Computed values

r²SCAN predicts that Mg2CoRh5B2 [P4/mbm] has a volumetric mass density of 8.50 g cm⁻³, an energy above the convex hull of competing phases of -48 meV per atom, a cohesive energy of the solid of 5.29 eV per atom and a density of states at the Fermi level of 0.43 per eV per atom. r²SCAN+rVV10 predicts that trigonal AgSn₃SbTe₅ [P3m1] has a volumetric mass density of 6.44 g cm⁻³, an energy above the convex hull of competing phases of 28 meV per atom and a cohesive energy of the solid of 3.08 eV per atom. r²SCAN+rVV10 predicts that trigonal CsNa₃O₂ [P3̄m1] has a volumetric mass density of 3.58 g cm⁻³ and a cohesive energy of the solid of 2.97 eV per atom. r²SCAN gives WO3 [R3] a volumetric mass density of 5.67 g cm⁻³, an energy above the convex hull of competing phases of 30 meV per atom and a cohesive energy of the solid of 6.41 eV per atom. Experiment gives WO3 (P21/c) a density of 7.16 g/cm³ (specific gravity) and a cohesive energy of 2439.8 kJ/mol (enthalpy of atomisation at 298.15 K). r²SCAN gives monoclinic Cu₂Fe₄S₇ [C2] a volumetric mass density of 3.83 g cm⁻³, an energy above the convex hull of competing phases of 28 meV per atom and a cohesive energy of the solid of 4.14 eV per atom. GGA-PBE predicts that hexagonal Zr₆BePb₂ [P6̄2m] has a volumetric mass density of 8.06 g cm⁻³, an energy above the convex hull of competing phases of -22 meV per atom, a cohesive energy of the solid of 5.40 eV per atom and a density of states at the Fermi level of 1.02 per eV per atom. r²SCAN+rVV10 predicts that AgSnF5 [I-4] has a volumetric mass density of 4.94 g cm⁻³ and a cohesive energy of the solid of 3.84 eV per atom. r²SCAN gives orthorhombic NaSbSe₂ [Fdd2] a volumetric mass density of 4.70 g cm⁻³, an energy above the convex hull of competing phases of 10 meV per atom and a cohesive energy of the solid of 2.92 eV per atom. When NaSbSe2 (β, NaCl type, high-temperature modification, Fm-3m) is measured, the density is 4.68 g/cm³ (directly measured, not X-ray density). r²SCAN predicts that elpasolite Rb2NaYF6 [Fm-3m] has a volumetric mass density of 3.83 g cm⁻³, an energy above the convex hull of competing phases of 3 meV per atom and a cohesive energy of the solid of 4.78 eV per atom. r²SCAN predicts that tetragonal Zr₂ZnSb₃ [P4̄m2] has a volumetric mass density of 7.51 g cm⁻³, an energy above the convex hull of competing phases of 3 meV per atom, a cohesive energy of the solid of 4.01 eV per atom and a density of states at the Fermi level of 0.47 per eV per atom. r²SCAN gives rhombohedral CaLaH₅ [R3m] a volumetric mass density of 3.60 g cm⁻³, an energy above the convex hull of competing phases of 24 meV per atom and a cohesive energy of the solid of 3.19 eV per atom. r²SCAN gives orthorhombic Y₄Rh₄Si₇ [Cmme] a volumetric mass density of 5.92 g cm⁻³, an energy above the convex hull of competing phases of 26 meV per atom, a cohesive energy of the solid of 5.77 eV per atom and a density of states at the Fermi level of 0.39 per eV per atom. r²SCAN gives NaMnI4 [Cc] a volumetric mass density of 4.22 g cm⁻³, an energy above the convex hull of competing phases of 89 meV per atom and a cohesive energy of the solid of 2.37 eV per atom. r²SCAN+rVV10 gives monoclinic CsUVO₆ [P2₁/c] a volumetric mass density of 5.59 g cm⁻³, an energy above the convex hull of competing phases of -64 meV per atom and a cohesive energy of the solid of 6.17 eV per atom. When CsUVO6 (P21/c) is measured, the density is 5.51 g/cm³ (margaritasite). r²SCAN+rVV10 predicts that Ag3BiI6 [C2] has a volumetric mass density of 6.03 g cm⁻³, an energy above the convex hull of competing phases of 15 meV per atom and a cohesive energy of the solid of 2.43 eV per atom. r²SCAN gives Cs2NbHO3 [Cm] a volumetric mass density of 5.15 g cm⁻³ and an energy above the convex hull of competing phases of 29 meV per atom. r²SCAN+rVV10 gives tetragonal Rb₂CaSnPo₄ [I4̄2m] a volumetric mass density of 6.11 g cm⁻³ and a cohesive energy of the solid of 3.04 eV per atom. rev-vdW-DF2 gives α-ZrNI [Pmmn] a volumetric mass density of 5.29 g cm⁻³ and an energy above the convex hull of competing phases of -116 meV per atom. In the lab, it shows a density of 5.31 g/cm³ (FeOCl type, X-ray density, X-ray powder diffraction). r²SCAN+rVV10 gives LiBa2AuSb2 [Pmmn] a volumetric mass density of 6.46 g cm⁻³, an energy above the convex hull of competing phases of 7 meV per atom and a cohesive energy of the solid of 3.68 eV per atom. r²SCAN predicts that orthorhombic AlP [Cmc2₁] has a volumetric mass density of 2.17 g cm⁻³, an energy above the convex hull of competing phases of 118 meV per atom and a cohesive energy of the solid of 4.12 eV per atom. Measurements on AlP (cubic, F-43m) find a density of 2.4 g/cm³ (300 K). Measurements on AlP (zincblende, F-43m) find a cohesive energy of 4.2 eV per atom. r²SCAN+rVV10 gives orthorhombic MgCd₂Pb₃O₆ [Imm2] a volumetric mass density of 7.613 g cm⁻³, an average nearest-neighbour interatomic distance of 2.180 Å, a unit-cell edge length a of 5.828 Å, a b lattice parameter of 5.828 Å, a c of 24.83 Å and an average distance between Cd and its 4 nearest neighbours of 2.191 Å. r²SCAN gives orthorhombic ScPt₂ [Immm] a volumetric mass density of 14.54 g cm⁻³, a cohesive energy of the solid of 6.15 eV per atom and a density of states at the Fermi level of 0.48 per eV per atom. r²SCAN predicts that cubic SrRhSi [P2₁3] has a volumetric mass density of 5.36 g cm⁻³, a cohesive energy of the solid of 4.74 eV per atom and a density of states at the Fermi level of 0.80 per eV per atom. r²SCAN gives orthorhombic Mg₃PN [Pnma] a volumetric mass density of 2.72 g cm⁻³, an energy above the convex hull of competing phases of -20 meV per atom and a cohesive energy of the solid of 3.55 eV per atom.